First-principles data

We ran SCAN+rVV10 on YCo2Ni2Sn (Cmmm) and found that its unit cell volume is 183.7 Å³, its number of formula units Z is 2 and its volume per atom is 15.31 Å³.

We ran GFN1-xTB (tight binding) on Ga2AsP (Cm) and found that its unit cell volume is 556.4 Å³, its number of formula units Z is 6 and its volume per atom is 23.18 Å³.

We ran GGA-PBEsol on cubic GeS (Fm-3m, #225) and found that its unit cell volume is 151.9 Å³ and its number of formula units Z is 4.

When Sn2GeSiO8 (Cmmm) is calculated with MACE-MPA-0 (machine-learned potential), the unit cell volume (24 atoms) is 255.5 Å³.

When chalcopyrite MgP2Sn is calculated with SevenNet-l3i5 (machine-learned potential), the unit cell volume (16 atoms) is 408.2 Å³.

We ran SevenNet-l3i5+D3(BJ) (machine-learned potential) on Ag2O4PTl (I-42m, #121) and found that its unit cell volume (Z = 2) is 241.9 Å³.

We ran r²SCAN on Cu4Hg8Ga3IrS16 (I-4) and found that its unit cell volume (64 atoms) is 1406 Å³.

We ran SevenNet-l3i5 (machine-learned potential) on NaAu7O4 (C2/m) and found that its unit cell volume (Z = 2) is 431.8 Å³.

When Ir3Mn4Ni (I4/mmm, #139) is calculated with MACE-MPA-0 (machine-learned potential), the unit cell volume is 219.6 Å³ and the number of formula units Z is 2.

When Cu2BeSnTe4 (I-4) is calculated with r²SCAN, the unit cell volume is 433.0 Å³, the number of formula units Z is 2 and the volume per atom is 27.06 Å³.

We ran GGA-PBE on TmPt2 (Fd-3m) and found that its unit cell volume is 446.9 Å³ and its number of formula units Z is 8.

When TiMo5N6 (I4/mmm) is calculated with MACE-MPA-0 (machine-learned potential), the unit cell volume is 287.5 Å³, the number of formula units Z is 2 and the volume per atom is 11.98 Å³.

When Zr2PdAg3In2 (P-4m2) is calculated with MACE-MPA-0 (machine-learned potential), the unit cell volume is 154.6 Å³, the number of atoms in the cell is 8 and the volume per atom is 19.32 Å³.

When CGe3Si3Sn (Pmm2, #25) is calculated with r²SCAN, the unit cell volume (8 atoms) is 155.0 Å³ and the volume per atom is 19.37 Å³.

We ran GGA-PBEsol on Ga2LiRu (Fm-3m, #225) and found that its unit cell volume (Z = 4) is 213.9 Å³.

We ran r2SCAN+U on CsO8TlW2 (P-3, #147) and found that its unit cell volume (12 atoms) is 240.6 Å³.

When Ag2Al3Mo2Ni (P4mm, #99) is calculated with GGA-PBEsol, the unit cell volume is 118.2 Å³, the number of atoms in the cell is 8 and the volume per atom is 14.77 Å³.

We ran GFN1-xTB (tight binding) on WMo3S7Se (P3m1) (remark: doubtful: it relaxed to a cell whose proportions differ from the given one's by over 8%) and found that its unit cell volume (12 atoms) is 213.0 Å³ and its volume per atom is 17.75 Å³.

When Ba2O11P2Tc2 (R-3m, #166) is calculated with HSE, the unit cell volume (hexagonal axes, Z = 3) is 770.6 Å³ and the volume per atom is 15.11 Å³.

We ran GGA-PBEsol on Ge5S4Se (R-3m, #166) and found that its unit cell volume (hexagonal axes, 30 atoms) is 584.8 Å³.

When BiIn (P4/nmm, #129) is calculated with HSE06+D3(BJ), the unit cell volume (4 atoms) is 112.8 Å³.

When CHf2P (P63/mmc, #194) is calculated with LAK, the unit cell volume (Z = 2) is 123.2 Å³ and the volume per atom is 15.40 Å³.

We ran GGA-PBEsol on CaNbPd6 (Fm-3m, #225) and found that its unit cell volume is 496.0 Å³ and its number of atoms in the cell is 32.

We ran r²SCAN on Rb2ZnO2 (Ibam) and found that its unit cell volume is 376.6 Å³, its number of formula units Z is 4 and its volume per atom is 18.83 Å³.